| crystal | space group | system | functional | result | expt. |
|---|---|---|---|---|---|
| IrIn2 | C2/m, No. 12 | - | MACE-MPA-0 (machine-learned potential) | shear modulus (Hill average) 28.91 GPa; Young's modulus (Hill average) 78.40 GPa; Poisson's ratio (Hill average) 0.356; longitudinal speed of sound in a polycrystal 3.390 km/s; transverse speed of sound in a polycrystal 1.604 km/s; elastic Debye temperature 195.4 K | - |
| MgMnIn4Se8 | R3m, No. 160 | - | PET-OMat-S (machine-learned potential) | shear modulus (Hill average) 16.90 GPa; Young's modulus (Hill average) 45.53 GPa; elastic constant C11 83.71 GPa; elastic constant C12 38.73 GPa; elastic constant C13 30.77 GPa; elastic constant C33 80.14 GPa | - |
| KGeSb | P3m1, No. 156 | - | WC | shear modulus (Hill average) 16.49 GPa; Young's modulus (Hill average) 41.52 GPa; elastic constant C11 64.74 GPa; elastic constant C12 17.28 GPa; elastic constant C13 16.77 GPa | - |
| Sn4Pb2SiC | I-4, No. 82 | - | SevenNet-l3i5 (machine-learned potential) | shear modulus (Hill average) 7.46 GPa; Young's modulus (Hill average) 21.13 GPa; highest zone-centre vibration of the computed cell 351.0 cm⁻¹; Poisson's ratio (Hill average) 0.416; longitudinal speed of sound in a polycrystal 2.811 km/s; transverse speed of sound in a polycrystal 1.068 km/s | - |
| NaICl2 | C2/c, No. 15 | - | LDA | shear modulus (Hill average) 6.78 GPa; Young's modulus (Hill average) 18.64 GPa; highest zone-centre vibration of the computed cell 274.7 cm⁻¹; Poisson's ratio (Hill average) 0.375; longitudinal speed of sound in a polycrystal 3.118 km/s; transverse speed of sound in a polycrystal 1.393 km/s | - |
| MoPt2Al4 | R-3m, No. 166 | - | MACE-MPA-0 (machine-learned potential) | shear modulus (Hill average) 83.81 GPa; Young's modulus (Hill average) 217.5 GPa; elastic constant C11 296.2 GPa; elastic constant C12 132.9 GPa; elastic constant C13 117.7 GPa; elastic constant C33 283.8 GPa | - |
| VRh2Ga | P4/mmm | - | PET-MAD-S 1.6 (machine-learned potential) | shear modulus (Hill average) 82.47 GPa; Young's modulus (Hill average) 217.7 GPa; elastic constant C11 316.9 GPa; elastic constant C12 119.8 GPa; elastic constant C13 166.4 GPa; elastic constant C33 275.2 GPa | - |
| C5H4Cl2OS2 | C2/c, No. 15 | at the lattice parameters of C5H4Br2OS2 | r2SCAN+D3(BJ) | shear modulus (Hill average) 5.59 GPa; Young's modulus (Hill average) 13.58 GPa; Poisson's ratio (Hill average) 0.215 | - |
| ordered In0.6Al0.4As0.6Sb0.4 | Imm2, No. 44 | - | PET-OMat-S (machine-learned potential) | shear modulus (Hill average) 25.39 GPa; Young's modulus (Hill average) 64.90 GPa; Poisson's ratio (Hill average) 0.278; Vickers hardness (empirical estimate) 3.834 GPa; longitudinal speed of sound in a polycrystal 4.125 km/s; transverse speed of sound in a polycrystal 2.287 km/s | - |
| GeCO4 | I-4, No. 82 | - | vdW-DF-cx | shear modulus (Hill average) 36.83 GPa; Young's modulus (Hill average) 93.47 GPa; elastic constant C11 118.5 GPa; elastic constant C12 13.96 GPa; elastic constant C13 62.14 GPa | - |
| ordered Mg0.5Cd0.25Zn0.25Te0.25Se0.75 | Pmm2, No. 25 | - | PBEsol | shear modulus (Hill average) 16.49 GPa; Young's modulus (Hill average) 44.48 GPa; highest zone-centre vibration of the computed cell 289.2 cm⁻¹; energy of mixing from Mg2CdZnTe4 and Mg2CdZnSe4 in the Pmm2 structure 6.496 meV/atom; Poisson's ratio (Hill average) 0.348; longitudinal speed of sound in a polycrystal 3.963 km/s | - |
| ordered ZnS0.2Te0.8 | Imm2, No. 44 | - | Stillinger-Weber (force field) | shear modulus (Hill average) 26.55 GPa; Young's modulus (Hill average) 70.64 GPa; Poisson's ratio (Hill average) 0.331; longitudinal speed of sound in a polycrystal 4.391 km/s; transverse speed of sound in a polycrystal 2.209 km/s; elastic Debye temperature 247.3 K | - |
| NiAgCu5 | R3m, No. 160 | - | EAM (force field) | shear modulus (Hill average) 30.43 GPa; Young's modulus (Hill average) 84.25 GPa; elastic constant C11 163.7 GPa; elastic constant C12 94.80 GPa; elastic constant C13 87.94 GPa; elastic constant C33 234.5 GPa | - |
| Ba2PBr | R-3m, No. 166 | - | SevenNet-l3i5 (machine-learned potential) | shear modulus (Hill average) 14.29 GPa; Young's modulus (Hill average) 35.81 GPa; elastic constant C11 52.69 GPa; elastic constant C12 17.71 GPa; elastic constant C13 15.29 GPa; elastic constant C33 27.35 GPa | - |
| ZnSnSe3 | R-3, No. 148 | - | PBEsol | shear modulus (Hill average) 14.18 GPa; Young's modulus (Hill average) 37.07 GPa; elastic constant C11 107.5 GPa; elastic constant C12 41.94 GPa; elastic constant C13 13.78 GPa | - |
| K3SbTe4 | I-43m | - | PET-OMat-S (machine-learned potential) | shear modulus (Hill average) 5.25 GPa; Young's modulus (Hill average) 13.15 GPa; elastic constant C11 18.14 GPa; elastic constant C12 4.16 GPa; elastic constant C44 4.33 GPa; Poisson's ratio (Hill average) 0.252 | - |
| ScTi2Fe3 | P4/mmm | - | MACE-MPA-0 (machine-learned potential) | shear modulus (Hill average) 79.40 GPa; Young's modulus (Hill average) 202.4 GPa; elastic constant C11 299.7 GPa; elastic constant C12 82.54 GPa; elastic constant C13 81.93 GPa; elastic constant C33 258.5 GPa | - |
| SrLa2ZrO6 | R3, No. 146 | - | PBEsol | shear modulus (Hill average) 47.33 GPa; Young's modulus (Hill average) 124.2 GPa; elastic constant C11 222.8 GPa; elastic constant C12 121.0 GPa | - |
| Ag3In4 | C2/m, No. 12 | - | SevenNet-0 (machine-learned potential) | shear modulus (Hill average) 6.18 GPa; Young's modulus (Hill average) 17.78 GPa; Poisson's ratio (Hill average) 0.439 | - |
| Sr2BiI | P4/mmm, No. 123 | - | WC | shear modulus (Hill average) 16.14 GPa; Young's modulus (Hill average) 41.45 GPa; elastic constant C11 47.75 GPa; elastic constant C12 33.43 GPa; elastic constant C13 6.56 GPa; elastic constant C33 102.6 GPa | - |
| ScZrSi2P2 | P4mm | - | PET-MAD-S 1.6 (machine-learned potential) | shear modulus (Hill average) 48.12 GPa; Young's modulus (Hill average) 125.3 GPa; elastic constant C11 227.5 GPa; elastic constant C12 70.92 GPa; elastic constant C13 64.24 GPa; elastic constant C33 132.4 GPa | - |
| rock-salt SrO | Fm-3m | - | rev-vdW-DF2 | shear modulus (Hill average) 59.63 GPa; Young's modulus (Hill average) 146.1 GPa; elastic constant C11 176.1 GPa; elastic constant C12 44.62 GPa; elastic constant C44 55.86 GPa | shear modulus = 59 GPa (rocksalt), Young's modulus = 142.3 GPa (300 K, Hill average of single-crystal elastic constants), C11 = 173 GPa (NaCl type, single crystal, 298 K, adiabatic), C12 = 46 GPa (rocksalt), C44 = 59 GPa (rock salt, single crystal) |